{"compound": "tetragonal LaNa2Ba", "space_group": "P4/mmm", "method": "DFT-HSE06", "calculated band gap [eV]": 0.00}
{"compound": "orthorhombic RbSrB3H12", "space_group": "Pna21", "method": "DFT-r2SCAN", "field gradient Vzz (Rb) [×10²¹ V/m²]": 2.01, "field gradient's asymmetry (Rb)": 0.39, "quadrupole coupling size (Rb) [MHz]": 6.48, "highest NQR line (Rb) [MHz]": 3.32, "field gradient Vzz (Sr) [×10²¹ V/m²]": -1.31, "field gradient's asymmetry (Sr)": 0.80}
{"compound": "K2CrSe2", "space_group": "Ibam", "method": "PET-OMat-S (machine-learned potential)", "remark": "not the ground state", "bulk modulus [GPa]": 22}
{"compound": "hexagonal NbTi7S8", "space_group": "P-6m2", "method": "DFT-PBEsol", "formation energy [eV/atom]": -1.59}